Simulation summary

## Rb2K2ZnP2 in R3m
PET-MAD-S 1.6 (machine-learned potential) results
cell volume (hexagonal axes, Z = 3): 759.7 Å³

## Y3PdZn2 in P4/mmm
mBEEF results
cell volume (Z = 1): 134.0 Å³

## B1 GaN
revPBE+D3(BJ) results
cell volume: 76.06 Å³
number of formula units Z: 4
volume per atom: 9.507 Å³

## YBr3 in R-3
r2SCAN+D3(BJ) results
cell volume (hexagonal axes, 24 atoms): 832.3 Å³

## half-Heusler YPtBi
vdW-DF2 results
cell volume (Z = 4): 337.0 Å³

## AlVSeS3 in P1
r2SCAN+rVV10 results
cell volume: 1561 Å³
number of formula units Z: 13
volume per atom: 20.01 Å³

## TiZr2N in C2/m
DFT (PBEsol) results
cell volume (8 atoms): 131.4 Å³

## K4CdCl6 in R-3c
r2SCAN+rVV10 results
cell volume (hexagonal axes, Z = 6): 1837 Å³
volume per atom: 27.83 Å³

## Ba2ScO3F in P4/nmm
HSEsol results
cell volume (14 atoms): 226.7 Å³

## L10 MnPt
HSEsol results
cell volume (Z = 1): 29.26 Å³
volume per atom: 14.63 Å³

## Rb3ScCl6 in Fm-3m
r2SCAN+rVV10 results
cell volume (Z = 4): 1320 Å³

## CdO in Fm-3m
HSEsol results
cell volume: 100.9 Å³
number of formula units Z: 4
volume per atom: 12.61 Å³